tetragonal Cs$_2$KMnF$_6$ (I4/mmm, No. 139) | r2SCAN+U | constant-volume heat capacity at 50 K: 82 J/(mol K) | constant-volume heat capacity at 100 K: 147 J/(mol K) | constant-volume heat capacity at 200 K: 204 J/(mol K) | constant-volume heat capacity at 298 K: 225 J/(mol K) | constant-volume heat capacity at 600 K: 242 J/(mol K) | constant-volume heat capacity at 1000 K: 247 J/(mol K)
orthorhombic SrNi$_2$Si (Pmmn, No. 59) | r²SCAN | distance to the convex hull: 0.0 meV/atom | cohesive energy: 4.45 eV per atom | density of states at the Fermi level: 0.33 per eV per atom | bare Sommerfeld coefficient: 3.16 mJ/(mol K²) | crystal density: 5.28 g/cm³
monoclinic TiMnPd$_4$ (C2/m, No. 12) | r²SCAN | distance to the convex hull: 88 meV/atom | cohesive energy: 4.58 eV per atom | density of states at the Fermi level: 0.47 per eV per atom | bare Sommerfeld coefficient: 6.66 mJ/(mol K²) | crystal density: 9.79 g/cm³
cubic TaIrSi (F$\bar{4}$3m, No. 216) | LDA | frequency of the lowest Γ-point optical mode (negative values denote imaginary frequencies): 204.8 cm^-1 | mean coefficient of linear thermal expansion at T = 300 K: 4.694 ×10⁻⁶ K⁻¹ | macroscopic Grüneisen parameter at 300 K: 1.501 | C$_p$ at 300 K: 68.40 J/(mol K) | entropy (298.15 K): 84.45 J/(mol K) | signed birefringence (n$_ε$ − n$_ω$): 0.000